Sr<sub>2</sub>NiZn<sub>3</sub>Ge<sub>4</sub> (P-4m2); DFT-r2SCAN; average Bader volume of Sr: 18.5 Å^3; average Bader volume of Ni: 16.4 Å^3; average Bader volume of Zn: 16.5 Å^3; average Bader volume of Ge: 22.9 Å^3
Ag<sub>7</sub>Se<sub>2</sub>S<sub>2</sub> (Cm); DFT-r2SCAN; average Bader volume of Ag: 19.6 Å^3; average Bader volume of Se: 25.5 Å^3; average Bader volume of S: 22.3 Å^3
K<sub>8</sub>Br<sub>5</sub>Cl<sub>3</sub> (R-3m); r²SCAN+rVV10; average Bader volume of K: 21.7 Å^3; average Bader volume of Br: 46.9 Å^3; average Bader volume of Cl: 40.8 Å^3
Cr4Si2O7Br2 (Pc); r²SCAN+U; average Bader volume of Cr: 12.3 Å^3; average Bader volume of Si: 2.8 Å^3; average Bader volume of O: 14.3 Å^3; average Bader volume of Br: 31.8 Å^3
TiMoS<sub>3</sub> (P2<sub>1</sub>/m); DFT-r2SCAN; average Bader volume of Ti: 9.2 Å^3; average Bader volume of Mo: 12.9 Å^3; average Bader volume of S: 20.9 Å^3
Sc<sub>6</sub>CoP<sub>2</sub> (P-62m); DFT-r2SCAN; average Bader volume of Sc: 13.0 Å^3; average Bader volume of Co: 32.3 Å^3; average Bader volume of P: 29.4 Å^3
HfMnSi<sub>2</sub> (Pbam); DFT-r2SCAN; average Bader volume of Hf: 13.3 Å^3; average Bader volume of Mn: 11.6 Å^3; average Bader volume of Si: 16.3 Å^3
Ca<sub>4</sub>P<sub>6</sub>N<sub>12</sub>S (I-43m); DFT-r2SCAN; average Bader volume of Ca: 13.3 Å^3; average Bader volume of P: 3.4 Å^3; average Bader volume of N: 17.3 Å^3; average Bader volume of S: 44.2 Å^3
BaInGeF (P4/nmm); r²SCAN+rVV10; average Bader volume of Ba: 25.4 Å^3; average Bader volume of In: 23.5 Å^3; average Bader volume of Ge: 30.8 Å^3; average Bader volume of F: 14.9 Å^3
Mn<sub>2</sub>Ga<sub>9</sub> (P2<sub>1</sub>/c); DFT-r2SCAN; average Bader volume of Mn: 13.0 Å^3; average Bader volume of Ga: 17.8 Å^3
Ba<sub>2</sub>Au<sub>5</sub>Zn<sub>5</sub> (Pmmm); DFT-r2SCAN; average Bader volume of Ba: 25.9 Å^3; average Bader volume of Au: 23.7 Å^3; average Bader volume of Zn: 16.5 Å^3
K2Sn(AsO4)2 (P-3); DFT-r2SCAN; average Bader volume of K: 20.3 Å^3; average Bader volume of Sn: 9.7 Å^3; average Bader volume of As: 7.7 Å^3; average Bader volume of O: 16.5 Å^3
La2Pd3Sn5 (Ibam); DFT-r2SCAN; average Bader volume of La: 24.0 Å^3; average Bader volume of Pd: 22.3 Å^3; average Bader volume of Sn: 24.2 Å^3
TlCl<sub>3</sub> (C2/m); r²SCAN+rVV10; average Bader volume of Tl: 17.6 Å^3; average Bader volume of Cl: 30.7 Å^3
Ti3Ni12Sb (P4/mmm); DFT-r2SCAN; average Bader volume of Ti: 8.9 Å^3; average Bader volume of Ni: 12.0 Å^3; average Bader volume of Sb: 16.1 Å^3
monoclinic Y6Ir2AuTe3 (C2/m); r²SCAN+rVV10; average Bader volume of Y: 16.1 Å^3; average Bader volume of Ir: 34.9 Å^3; average Bader volume of Au: 34.4 Å^3; average Bader volume of Te: 40.5 Å^3